Computed values

compound; case; functional; mixing energy relative to isostructural SnGeSe2 and SnPbSe2 sheets [meV per atom]
Sn4PbGe3Se8; atomically thin sheet; GGA-PBE; -1.154